Calculated properties

1. BaSiP2O8 (space group C2/m), -2.4% biaxial strain in the (001) plane: PBEsol CBM effective mass 0.52 m_0
2. CdPb2S2Se (space group No. 12): AM05 CBM effective mass 0.18 m_0